First-principles data

formula, space group, functional, unit cell volume [Å³], number of atoms in the cell
Hf₂V₂N₃, No. 44, DFT-r2SCAN, 161.0, 14